Simulation summary

Q: What does r2SCAN+rVV10 give for In2Hf3Se6 (space group C2/m)?
A: The In 5s partial density of states at the Fermi level per eV per In atom is 0.023, the In 5p partial density of states at the Fermi level per eV per In atom is 0.19, the Hf 5d partial density of states at the Fermi level per eV per Hf atom is 0.89 and the Se 4p partial density of states at the Fermi level per eV per Se atom is 0.087.

Task: estimate the r²SCAN result for Pd7Pt (space group Fm-3m).
Answer: Pd 4d partial density of states at the Fermi level per eV per Pd atom 1.44 and Pt 5d partial density of states at the Fermi level per eV per Pt atom 1.38

Q: What does r²SCAN give for Na2HgCdF8 (space group P-1)?
A: The Hg 5d partial density of states at the Fermi level per eV per Hg atom is 0.36, the Cd 4d partial density of states at the Fermi level per eV per Cd atom is 0.22 and the F 2p partial density of states at the Fermi level per eV per F atom is 0.22.

Task: estimate the r²SCAN result for ZrIr7 (space group Fm-3m).
Answer: Zr 4d partial density of states at the Fermi level per eV per Zr atom 0.21 and Ir 5d partial density of states at the Fermi level per eV per Ir atom 0.61

Q: What does r²SCAN give for CoNi14Cu (space group Amm2)?
A: The Co 3d partial density of states at the Fermi level per eV per Co atom is 0.86, the Ni 3d partial density of states at the Fermi level per eV per Ni atom is 1.11 and the Cu 3d partial density of states at the Fermi level per eV per Cu atom is 0.26.

Task: estimate the r²SCAN result for YSc2Pt3 (space group P4/mmm).
Answer: Y 4d partial density of states at the Fermi level per eV per Y atom 0.61, Sc 3d partial density of states at the Fermi level per eV per Sc atom 0.56 and Pt 5d partial density of states at the Fermi level per eV per Pt atom 0.23

Task: estimate the r²SCAN result for Zr4NbNi5Sn5 (space group R3m).
Answer: Zr 4d partial density of states at the Fermi level per eV per Zr atom 0.23, Nb 4d partial density of states at the Fermi level per eV per Nb atom 1.27, Ni 3d partial density of states at the Fermi level per eV per Ni atom 0.27, Sn 5s partial density of states at the Fermi level per eV per Sn atom 0.004 and Sn 5p partial density of states at the Fermi level per eV per Sn atom 0.10

Q: What does r²SCAN give for Mg5Ta3N8 (space group R-3m)?
A: The Ta 5d partial density of states at the Fermi level per eV per Ta atom is 0.55 and the N 2p partial density of states at the Fermi level per eV per N atom is 0.079.

Task: estimate the r2SCAN+rVV10 result for rhombohedral Sb.
Answer: Sb 5s partial density of states at the Fermi level per eV per Sb atom 0.015 and Sb 5p partial density of states at the Fermi level per eV per Sb atom 0.056

Q: What does r²SCAN give for Ba2Pt4AgZn3 (space group P-4m2)?
A: The Ba 5d partial density of states at the Fermi level per eV per Ba atom is 0.20, the Pt 5d partial density of states at the Fermi level per eV per Pt atom is 0.13, the Ag 4d partial density of states at the Fermi level per eV per Ag atom is 0.034 and the Zn 3d partial density of states at the Fermi level per eV per Zn atom is 0.006.

Q: What does r²SCAN give for YCu2Al5 (space group Immm)?
A: The Y 4d partial density of states at the Fermi level per eV per Y atom is 0.52, the Cu 3d partial density of states at the Fermi level per eV per Cu atom is 0.061 and the Al 3p partial density of states at the Fermi level per eV per Al atom is 0.19.

Q: What does r²SCAN give for Pt3Ge (space group I4/mcm)?
A: The Pt 5d partial density of states at the Fermi level per eV per Pt atom is 0.19, the Ge 4s partial density of states at the Fermi level per eV per Ge atom is 0.020 and the Ge 4p partial density of states at the Fermi level per eV per Ge atom is 0.041.

Q: What does r²SCAN give for Ta6Mo5Sn (space group Immm)?
A: The Ta 5d partial density of states at the Fermi level per eV per Ta atom is 0.47, the Mo 4d partial density of states at the Fermi level per eV per Mo atom is 0.50, the Sn 5s partial density of states at the Fermi level per eV per Sn atom is 0.050 and the Sn 5p partial density of states at the Fermi level per eV per Sn atom is 0.26.

Task: estimate the r²SCAN result for La2Pt6SiSb (space group Pmmn).
Answer: La 5d partial density of states at the Fermi level per eV per La atom 0.40, La 4f partial density of states at the Fermi level per eV per La atom 0.044, Pt 5d partial density of states at the Fermi level per eV per Pt atom 0.22, Si 3p partial density of states at the Fermi level per eV per Si atom 0.21, Sb 5s partial density of states at the Fermi level per eV per Sb atom 0.037 and Sb 5p partial density of states at the Fermi level per eV per Sb atom 0.29

Q: What does r²SCAN give for LaCo2Al10 (space group Cmcm)?
A: The La 5d partial density of states at the Fermi level per eV per La atom is 0.58, the La 4f partial density of states at the Fermi level per eV per La atom is 0.11, the Co 3d partial density of states at the Fermi level per eV per Co atom is 0.56 and the Al 3p partial density of states at the Fermi level per eV per Al atom is 0.16.

Q: What does r²SCAN give for Nb6VCu (space group I4/mmm)?
A: The Nb 4d partial density of states at the Fermi level per eV per Nb atom is 0.81, the V 3d partial density of states at the Fermi level per eV per V atom is 0.85 and the Cu 3d partial density of states at the Fermi level per eV per Cu atom is 0.20.